{"compound": "EuYbPCl", "space_group": "R3m", "method": "DFT-r2SCAN", "remark": "the magnetic order is undecided", "M_tot [μB per formula unit]": 6.97}
{"compound": "Rb8Pd3Sb8", "space_group": "C2/m", "method": "DFT-PBEsol", "total magnetic moment per formula unit [μB]": 0.00}